{"formula": "Cd3TeSe2", "sg": "#156", "xc": "QSGW with the vertex", "QP energy gap at the vertex-corrected QSGW level [eV]": 1.37, "minimum direct band gap from QSGW with vertex corrections [eV]": 1.37}
{"formula": "SiPN3", "sg": "#4", "xc": "QSGW with the vertex", "QP energy gap at the vertex-corrected QSGW level [eV]": 7.17, "minimum direct band gap from QSGW with vertex corrections [eV]": 7.28}
{"formula": "MgZn2P2", "sg": "#164", "xc": "QSGW with the vertex", "QP energy gap at the vertex-corrected QSGW level [eV]": 1.50, "minimum direct band gap from QSGW with vertex corrections [eV]": 2.36}